With r²SCAN, we obtain for TiSBr [#11] a volume of the conventional unit cell (6 atoms) of 138.7 Å³.
With r²SCAN, we obtain for Mg₆RhZn [#139] a unit cell volume (16 atoms) of 301.0 Å³.
Calculations on RbAgC2 [P42/mmc] with HSE yield a volume of the unit cell of 226.8 Å³, a number of formula units Z of 2 and a volume per atom of 28.36 Å³.
With r2SCAN+U, we obtain for Ni₂Fe₃F₁₀ [#12] a volume of the conventional unit cell (30 atoms) of 351.6 Å³.
Calculations on NiAs-type MgO [P63/mmc] with DFT-LDA yield a unit cell volume of 36.62 Å³ and a number of formula units Z of 2.
Calculations on La3InN [Cmcm] with r²SCAN yield a unit-cell volume (Z = 4) of 549.4 Å³.
Calculations on Pu4Bi3Sb [Pm-3m] with PET-OMat-S (machine-learned potential) yield a cell volume V of 260.2 Å³, a number of atoms in the cell of 8 and a volume per atom of 32.53 Å³.
Calculations on V₅Au [#10] with vdW-DF2 yield a unit-cell volume (6 atoms) of 89.64 Å³.